compound  symmetry  case  functional  remark  result
Ni2Ag2AsO6  C2/m, no. 12  -  r2SCAN+U  -  silver 4d density of states at the Fermi energy per eV per silver atom 0.15; nickel 3d density of states at the Fermi energy per eV per nickel atom 0.32; arsenic 4s density of states at the Fermi energy per eV per arsenic atom 0.001; arsenic 4p density of states at the Fermi energy per eV per arsenic atom 0.004; oxygen 2p density of states at the Fermi energy per eV per oxygen atom 0.36
NbAuS3  P21/m, no. 11  -  r2SCAN+rVV10  -  depth of the monolayer valence band maximum below the vacuum level 5.76 eV; electron affinity (EA) of a single layer 5.39 eV; vertical distance between the top and bottom atoms of a layer 6.09 Å; repeat distance per layer in the bulk 8.61 Å; shortest interlayer contact 3.59 Å
double perovskite strontium magnesium molybdenum oxide  I4/m, no. 87  Mn_Mg  r2SCAN with HSE06 band edges  -  zero-phonon line for electron capture in charge state +3 2.67 eV; relaxation energy E_rel (electron capture, initial charge +3) 0.49 eV; mean phonon energy of the q → q − 1 electron-capture transition with q = +3 59 meV; lower bound on the HR factor for electron capture at charge +3 8.3; classical electron capture barrier ΔEb (initial charge +3) 2.43 eV; photoluminescence peak energy for radiative recombination of a conduction-band electron with the defect in charge state +3 2.18 eV
LaAsO4  I41/a  As vacancy  r2SCAN with HSE06 band edges  further charges may be stable  trap level Et − Ev (3+/2+) 0.92 eV; trap depth Ec − Et (3+/2+) 5.36 eV; trap level Et − Ev (2+/+) 2.17 eV; trap depth Ec − Et (2+/+) 4.11 eV; trap level Et − Ev (+/0) 2.62 eV; trap depth Ec − Et (+/0) 3.66 eV
Y2RhGe3  Pmm2  -  r2SCAN meta-GGA  -  yttrium 4d density of states at the Fermi energy per eV per yttrium atom 0.48; rhodium 4d density of states at the Fermi energy per eV per rhodium atom 0.54; germanium 4s density of states at the Fermi energy per eV per germanium atom 0.028; germanium 4p density of states at the Fermi energy per eV per germanium atom 0.32
Pd5CuP  P4/mmm  -  r2SCAN meta-GGA  -  intraband plasma frequency 5.12 eV; root-mean-square Fermi velocity 5.90 ×10⁵ m/s; ρ·λ 11.7 ×10⁻¹⁶ Ω m²; ωp,min 5.11 eV; maximum plasma energy ħω_p 5.13 eV; ρλ product along the best axis 10.9 ×10⁻¹⁶ Ω m²
PdBiCl6  C2/m, no. 12  -  r2SCAN+rVV10 shifted to the HSE06 gap  -  threshold energy for direct absorption of 10 per micrometer 1.39 eV; theoretical maximum power conversion efficiency of a 0.5 μm thick solar cell from direct absorption 27.2 %
NiBF5  C2/c, no. 15  -  r2SCAN+U  without LO-TO splitting  ω_max(Γ) 1091 cm⁻¹
OsTl2Cl2F4  C2/m, no. 12  -  HSE06 hybrid DFT  -  computed E_gap 1.9 eV
BaPd2P2  P4/mmm  (101) surface, ending in half a plane of Pd over P  r2SCAN meta-GGA  -  vacuum work function 3.6 eV
AlPd6Cr  Cmmm, no. 65  -  r2SCAN meta-GGA  -  net spin moment 0.0 Bohr magnetons per atom
Ge8H19AlCl2N2  P21, no. 4  -  r2SCAN+D3(BJ)  -  computed E_gap 3.3 eV